At the r2SCAN level, the (105) surface of V3WRe5Al (space group P4mm) shows a surface formation energy of 3.29 J/m^2.